Task: estimate the GGA-PBEsol result for Ga$_{3}$CuSb$_{2}$Te$_{2}$ (P$\bar{4}$m2).
Answer: unit cell volume 221.7 Å³, number of formula units Z 1 and volume per atom 27.71 Å³

Q: What does HSE give for Ag$_{2}$CaSrAs$_{2}$ (P$\bar{3}$m1)?
A: The unit cell volume is 142.5 Å³ and the number of formula units Z is 1.

Task: estimate the r2SCAN0 result for CsSiBO$_{4}$ (Pna2$_{1}$).
Answer: unit cell volume (28 atoms) 371.0 Å³

Task: estimate the MACE-MPA-0 (machine-learned potential) result for Ga$_{7}$NP$_{3}$As$_{3}$ (R3m).
Answer: unit cell volume (hexagonal axes, Z = 3) 871.7 Å³ and volume per atom 20.75 Å³